{"compound": "LaPd6Si3", "space_group": "P21/m, #11", "method": "r2SCAN", "cell volume V [Å³]": 326.4, "number of formula units Z": 2}
{"compound": "BaAgSb", "space_group": "P-6m2, #187", "method": "r2SCAN", "cell volume V (Z = 1) [Å³]": 96.19}